First-principles data

Q: What does r2SCAN give for the (210) face of PdAsSe [P2_13] (As termination above As and 2 Pd)?
A: The vacuum work function is 5.03 eV.